Task: estimate the r2SCAN meta-GGA result for VCoAs (P-62m).
Answer: electrons per atom (filled shells, As 4p) 3.8 and band centre from the Fermi level (filled shells, As 4p) -5.12 eV

Q: What does r2SCAN meta-GGA give for TaKB₂O₆ (Pmn2₁, orthorhombic)?
A: The electrons per atom (filled shells, O 2p) is 4.9 and the band centre from the valence band top (filled shells, O 2p) is -2.68 eV.

Q: What does r2SCAN meta-GGA give for Ga₄Mg₅Ge (P4/mmm, tetragonal)?
A: The electrons per atom (filled shells, Ge 4p) is 3.4 and the band centre from the Fermi level (filled shells, Ge 4p) is -3.26 eV.

Q: What does r2SCAN meta-GGA give for GaAu₆Y (C2/m, monoclinic)?
A: The electrons per atom (filled shells, Ga 4p) is 2.5 and the band centre from the Fermi level (filled shells, Ga 4p) is -4.12 eV.